DFT results

Compound, Symmetry, Theory, Result, experiment
potassium magnesium chloride (KMgCl₃), "P4/mbm, no. 127", r²SCAN+rVV10, volume per atom 23.7 Å³/atom, -
K₂CrS₂, "Ibam, no. 72", DFT (r2SCAN), volume per atom 26.8 Å³/atom, -
zinc-blende ZnS, -, PET-OMAD-S (machine-learned potential), isotropic aggregate V_P 5.342 km s⁻¹; polycrystalline shear wave velocity 2.812 km s⁻¹; Debye temperature derived from elastic moduli 349.5 K, "longitudinal speed of sound 5.38 km/s (sphalerite, isotropic polycrystal average), transverse speed of sound 2.56 km/s (sphalerite), Debye temperature 315 K (cubic, 300 K)"
vacancy-ordered double perovskite cesium tellurium bromide, -, r²SCAN+rVV10, mass per unit volume 4.52 g/cc; energy relative to the most stable decomposition products -115 meV atom⁻¹; E_coh per atom 2.69 eV/atom, -